Simulation summary

1. BaCu2O2 (I41/amd): r2SCAN shifted to the HSE06 gap computed optical absorption onset relative to E_g 0.17 eV, direct absorption edge (α = 10 μm⁻¹) 3.67 eV, direct absorption coefficient at 589 nm 0.00 per μm, photovoltaic efficiency limit of a 0.5 μm film from direct optical transitions 7.2 %
2. Ta2Pd3S8 (Pbam): DFT-HSE06 computed energy gap 1.46 eV
3. La4In3Sn (Pmm2): DFT-r2SCAN μ_0M 0.071 T, spin polarisation P(E_F) 36 %
4. tetragonal TiPd4Ni3Ge4 (No. 111), (001) face, 12.8 Å thick film: DFT-r2SCAN magnetic moment per atom 0.08 μ_B/atom
5. BaTe3(101)/RbPrSe2(0001) interface, fit 3: r2SCAN+rVV10 work of separation 0.425 J/m^2, shortest distance across the interface 2.76 Å, interface dipole Δ 2.51 eV
6. tetragonal CZTS (No. 82), uniaxially strained by -3% along [001]: vdW-DF2 E_strain 2.678 meV atom⁻¹, tension-positive uniaxial stress -1.215 GPa
7. orthorhombic SiSeS (No. 65), nitrogen substituting for selenium (N_Se), at the chemical potential limit most favorable to the defect: r2SCAN+rVV10 with HSE06 band edges (remark: further charges may be stable) defect formation energy ΔH_D,q (q = 0, E_F = E_V) 2.50 eV, defect formation energy ΔH_D,q (q = -1, E_F = E_V) 3.53 eV
8. MnNi3Al4 (R-3m): DFT-r2SCAN V/N 14.2 Å³ per atom